Simulation summary

According to r2SCAN with HSE06 band edges, a Mg substitutional on Al in strontium aluminum oxide Sr2Al2O5 (No. 46) (4a site (0, 0, 0.5), most favorable growth conditions for the defect) (remark: further charges may be stable; Its formation energy is below zero at every Fermi level, so either the crystal takes up this defect in bulk, or a competing phase that would limit it isn't listed) has a formation energy in the +1 charge state with the Fermi level at the valence band maximum of 0.48 eV, a formation energy in the 0 charge state with the Fermi level at the valence band maximum of -0.14 eV and a formation energy in the -1 charge state with the Fermi level at the valence band maximum of 1.02 eV.
According to r2SCAN+rVV10 with HSE06 band edges, a vacant Si site in ZnCuAgSiTe4 (No. 82) (in the growth regime where the defect forms most readily) (remark: further charges may be stable) has a formation energy in the -2 charge state with the Fermi level at the valence band maximum of 2.71 eV, a formation energy in the -3 charge state with the Fermi level at the valence band maximum of 3.71 eV and a formation energy in the -4 charge state with the Fermi level at the valence band maximum of 5.11 eV.
At the r2SCAN with HSE06 band edges level, a vacant Al site in Al17O21N3 (No. 1) (1a site (0.0, 1.0, 0.51), most favorable growth conditions for the defect) (remark: further charges may be stable) shows a formation energy in the -2 charge state with the Fermi level at the valence band maximum of 9.50 eV and a formation energy in the -3 charge state with the Fermi level at the valence band maximum of 12.17 eV.
At the r2SCAN with HSE06 band edges level, a Mg substitutional on Li in rubidium lithium hafnium sulfide RbLiHfS3 (No. 63) (in the growth regime where the defect forms most readily) (remark: further charges may be stable) shows a formation energy in the +1 charge state with the Fermi level at the valence band maximum of -1.70 eV and a formation energy in the 0 charge state with the Fermi level at the valence band maximum of 0.80 eV.
At the r2SCAN with HSE06 band edges level, a Mg substitutional on Cu in yttrium copper antimonide Y3Cu3Sb4 (No. 220) (in the growth regime where the defect forms most readily) shows a formation energy in the +1 charge state with the Fermi level at the valence band maximum of 1.80 eV and a formation energy in the 0 charge state with the Fermi level at the valence band maximum of 2.43 eV.
According to r2SCAN with HSE06 band edges, an Ag-on-Mg antisite in MgAgAsO4 (No. 82) (chemical potentials set by the host's decomposition products) (remark: further charges may be stable) has a formation energy in the -1 charge state with the Fermi level at the valence band maximum of 2.98 eV.
According to r2SCAN with HSE06 band edges, the O self-interstitial in ZrSi2O6 (No. 15) (in the growth regime where the defect forms most readily) has a formation energy in the +1 charge state with the Fermi level at the valence band maximum of 1.30 eV, a formation energy in the 0 charge state with the Fermi level at the valence band maximum of 2.86 eV, a formation energy in the -1 charge state with the Fermi level at the valence band maximum of 6.11 eV and a formation energy in the -2 charge state with the Fermi level at the valence band maximum of 9.86 eV.
At the r2SCAN with HSE06 band edges level, the Al self-interstitial in gallium aluminum nitride GaAl3N4 (No. 6) (in the growth regime where the defect forms most readily) shows a formation energy in the +3 charge state with the Fermi level at the valence band maximum of -0.18 eV and a formation energy in the -2 charge state with the Fermi level at the valence band maximum of 20.86 eV.
According to r2SCAN with HSE06 band edges, the O self-interstitial in delafossite CuLaO2 (in the growth regime where the defect forms most readily) (remark: further charges may be stable) has a formation energy in the 0 charge state with the Fermi level at the valence band maximum of 0.73 eV, a formation energy in the -1 charge state with the Fermi level at the valence band maximum of 2.78 eV and a formation energy in the -2 charge state with the Fermi level at the valence band maximum of 5.35 eV.
At the r2SCAN with HSE06 band edges level, a N substitutional on P in LaSi2P6 (No. 36) (4a site (0, 0.16, 0.72), most favorable growth conditions for the defect) (remark: further charges may be stable) shows a formation energy in the +1 charge state with the Fermi level at the valence band maximum of 2.05 eV and a formation energy in the 0 charge state with the Fermi level at the valence band maximum of 1.90 eV.
At the r2SCAN+rVV10 with HSE06 band edges level, Ba on Rb's site in Rb2YScTe4 (P2/m) (site 1e at 0.5 0.5 0, in the growth that favours it most) shows a formation energy in the +1 charge state with the Fermi level at the valence band maximum of -0.96 eV and a formation energy in the 0 charge state with the Fermi level at the valence band maximum of 0.75 eV.
At the r2SCAN+rVV10 with HSE06 band edges level, a vacant Br site in Rb2OHBr (No. 11) (in the growth regime where the defect forms most readily) shows a formation energy in the +1 charge state with the Fermi level at the valence band maximum of -3.43 eV, a formation energy in the 0 charge state with the Fermi level at the valence band maximum of 0.32 eV and a formation energy in the -1 charge state with the Fermi level at the valence band maximum of 5.39 eV.
At the r2SCAN with HSE06 band edges level, interstitial H in ScInO3 (R-3) (in the growth that favours it most) shows a formation energy in the +1 charge state with the Fermi level at the valence band maximum of -1.87 eV and a formation energy in the -1 charge state with the Fermi level at the valence band maximum of 6.21 eV.
According to r2SCAN+rVV10 with HSE06 band edges, a F substitutional on Te in Mg2TeSe (No. 122) (in the growth regime where the defect forms most readily) has a formation energy in the +1 charge state with the Fermi level at the valence band maximum of -0.29 eV, a formation energy in the 0 charge state with the Fermi level at the valence band maximum of 2.17 eV, a formation energy in the -1 charge state with the Fermi level at the valence band maximum of 4.79 eV and a formation energy in the -2 charge state with the Fermi level at the valence band maximum of 8.50 eV.
According to r2SCAN with HSE06 band edges, V vacancy in BiVO4 (Pbcn) (in the growth that favours it most) (remark: further charges may be stable) has a formation energy in the -3 charge state with the Fermi level at the valence band maximum of 10.28 eV and a formation energy in the -5 charge state with the Fermi level at the valence band maximum of 13.62 eV.
At the r2SCAN with HSE06 band edges level, a vacant Pt site in titanium platinum tin silicide Ti2Pt2SnSi (No. 6) (1a site (0.5, 0, 0.75), most favorable growth conditions for the defect) (remark: further charges may be stable) shows a formation energy in the +2 charge state with the Fermi level at the valence band maximum of 2.15 eV, a formation energy in the +1 charge state with the Fermi level at the valence band maximum of 1.89 eV and a formation energy in the 0 charge state with the Fermi level at the valence band maximum of 1.77 eV.
At the r2SCAN with HSE06 band edges level, a Cr substitutional on Sn in beryllium zinc tin arsenide BeZnSn2As4 (No. 82) (defect at 2d (0, 0.5, 0.75), synthesis conditions under which it forms most readily) shows a formation energy in the 0 charge state with the Fermi level at the valence band maximum of 1.28 eV, a formation energy in the -1 charge state with the Fermi level at the valence band maximum of 1.73 eV and a formation energy in the -2 charge state with the Fermi level at the valence band maximum of 2.83 eV.
According to r2SCAN with HSE06 band edges, a F substitutional on O in yttrium bismuth oxide Y3BiO7 (No. 2) (Wyckoff position 2i (0.45, 0.36, 0.66), chemical potentials set by the decomposition products) has a formation energy in the +1 charge state with the Fermi level at the valence band maximum of -1.69 eV.
According to r2SCAN+rVV10 with HSE06 band edges, C on O's site in Sn2O3 (R-3) (in the growth that favours it most) has a formation energy in the -1 charge state with the Fermi level at the valence band maximum of 5.36 eV and a formation energy in the -2 charge state with the Fermi level at the valence band maximum of 7.04 eV.
According to r2SCAN with HSE06 band edges, the O self-interstitial in Ca6K2Si4O15 (No. 13) (in the growth regime where the defect forms most readily) has a formation energy in the +2 charge state with the Fermi level at the valence band maximum of 0.96 eV, a formation energy in the +1 charge state with the Fermi level at the valence band maximum of 1.63 eV, a formation energy in the 0 charge state with the Fermi level at the valence band maximum of 2.61 eV, a formation energy in the -1 charge state with the Fermi level at the valence band maximum of 5.51 eV and a formation energy in the -2 charge state with the Fermi level at the valence band maximum of 8.01 eV.
At the r2SCAN with HSE06 band edges level, a Zn-on-W antisite in zinc tungsten nitride ZnWN2 (No. 194) (chemical potentials set by the host's decomposition products) shows a formation energy in the -1 charge state with the Fermi level at the valence band maximum of 4.41 eV and a formation energy in the -2 charge state with the Fermi level at the valence band maximum of 4.51 eV.
At the r2SCAN with HSE06 band edges level, a vacant As site in rhodium diarsenide (No. 14) (lattice site 4e (0.34, 0.63, 0.13), growth environment where the defect forms most readily) shows a formation energy in the 0 charge state with the Fermi level at the valence band maximum of 2.44 eV, a formation energy in the -1 charge state with the Fermi level at the valence band maximum of 2.89 eV and a formation energy in the -2 charge state with the Fermi level at the valence band maximum of 3.68 eV.
At the r2SCAN with HSE06 band edges level, a vacant Pt site in beta-platinic oxide (chemical potentials set by the host's decomposition products) (remark: further charges may be stable) shows a formation energy in the -1 charge state with the Fermi level at the valence band maximum of 5.53 eV, a formation energy in the -2 charge state with the Fermi level at the valence band maximum of 7.02 eV, a formation energy in the -3 charge state with the Fermi level at the valence band maximum of 8.74 eV and a formation energy in the -4 charge state with the Fermi level at the valence band maximum of 10.87 eV.
According to r2SCAN+rVV10 with HSE06 band edges, the As self-interstitial in chalcopyrite cadmium tin diarsenide (No. 122) (in the growth regime where the defect forms most readily) has a formation energy in the +3 charge state with the Fermi level at the valence band maximum of 2.41 eV, a formation energy in the +2 charge state with the Fermi level at the valence band maximum of 2.02 eV, a formation energy in the +1 charge state with the Fermi level at the valence band maximum of 1.89 eV and a formation energy in the 0 charge state with the Fermi level at the valence band maximum of 2.16 eV.
At the r2SCAN with HSE06 band edges level, a Se-on-Ga antisite in defect chalcopyrite zinc selenogallate (2b position, fractional coordinates 0, 0, 0.5, optimal growth conditions for forming the defect) (remark: further charges may be stable) shows a formation energy in the +1 charge state with the Fermi level at the valence band maximum of 0.84 eV, a formation energy in the 0 charge state with the Fermi level at the valence band maximum of 1.74 eV, a formation energy in the -1 charge state with the Fermi level at the valence band maximum of 3.12 eV, a formation energy in the -2 charge state with the Fermi level at the valence band maximum of 5.64 eV and a formation energy in the -3 charge state with the Fermi level at the valence band maximum of 8.00 eV.
According to r2SCAN with HSE06 band edges, an As substitutional on Si in beta-YPS (in the growth regime where the defect forms most readily) has a formation energy in the +1 charge state with the Fermi level at the valence band maximum of -2.22 eV, a formation energy in the 0 charge state with the Fermi level at the valence band maximum of 1.96 eV, a formation energy in the -1 charge state with the Fermi level at the valence band maximum of 5.42 eV, a formation energy in the -2 charge state with the Fermi level at the valence band maximum of 11.81 eV and a formation energy in the -3 charge state with the Fermi level at the valence band maximum of 17.14 eV.
According to r2SCAN with HSE06 band edges, an As substitutional on S in rhodium tin sulfide RhSnS (No. 14) (in the growth regime where the defect forms most readily) has a formation energy in the 0 charge state with the Fermi level at the valence band maximum of 1.12 eV and a formation energy in the -1 charge state with the Fermi level at the valence band maximum of 1.12 eV.
According to r2SCAN with HSE06 band edges, a Co substitutional on Sn in SnHgCu2SeS3 (No. 8) (in the growth regime where the defect forms most readily) has a formation energy in the +1 charge state with the Fermi level at the valence band maximum of 0.68 eV, a formation energy in the -1 charge state with the Fermi level at the valence band maximum of 1.42 eV and a formation energy in the -2 charge state with the Fermi level at the valence band maximum of 2.16 eV.
According to r2SCAN with HSE06 band edges, a vacant Au site in KAuI4O12 (No. 5) (chemical potentials set by the host's decomposition products) (remark: further charges may be stable) has a formation energy in the +3 charge state with the Fermi level at the valence band maximum of -1.05 eV, a formation energy in the +2 charge state with the Fermi level at the valence band maximum of -0.13 eV, a formation energy in the +1 charge state with the Fermi level at the valence band maximum of 0.72 eV, a formation energy in the 0 charge state with the Fermi level at the valence band maximum of 2.87 eV and a formation energy in the -1 charge state with the Fermi level at the valence band maximum of 4.69 eV.
According to r2SCAN with HSE06 band edges, a vacant O site in AgSnO5As (No. 15) (at (0.1, 0.21, 0.62), Wyckoff 8f, μ_i from equilibrium with the crystal's decomposition phases) (remark: further charges may be stable) has a formation energy in the 0 charge state with the Fermi level at the valence band maximum of 1.45 eV.
At the r2SCAN with HSE06 band edges level, a vacant Si site in ZrCaSi2O7 (No. 5) (in the growth regime where the defect forms most readily) shows a formation energy in the +3 charge state with the Fermi level at the valence band maximum of 0.88 eV, a formation energy in the +2 charge state with the Fermi level at the valence band maximum of 2.39 eV, a formation energy in the +1 charge state with the Fermi level at the valence band maximum of 4.34 eV, a formation energy in the 0 charge state with the Fermi level at the valence band maximum of 6.58 eV and a formation energy in the -1 charge state with the Fermi level at the valence band maximum of 9.10 eV.
At the r2SCAN with HSE06 band edges level, a vacant Al site in Al2Cu2SeS3 (No. 5) (in the growth regime where the defect forms most readily) (remark: further charges may be stable) shows a formation energy in the +1 charge state with the Fermi level at the valence band maximum of 3.44 eV, a formation energy in the -2 charge state with the Fermi level at the valence band maximum of 4.18 eV and a formation energy in the -3 charge state with the Fermi level at the valence band maximum of 6.19 eV.